First-principles data

* perovskite CdVO₃: r2SCAN+U ΔE_f -2.02 eV/atom
* Al1 In1 P1 Sb1 in P3m1: DFT-PBEsol theoretical density 4.493 g/cm^3, average nearest-neighbor distance ⟨d_NN⟩ 2.492 Å, unit-cell parameter a 4.247 Å, unit-cell parameter c 6.968 Å, mean bond length between the P site and its 4 nearest neighbours 2.532 Å
* Ac1 F4 Li1 in I4₁/a: r2SCAN+rVV10 magnetic moment 0.00 μB per atom
* Ga2 N3 Sc1 in I4̄m2, at the lattice parameters of Ga₂AlN₃: DFT-PBEsol theoretical minimum direct energy gap 2.498 eV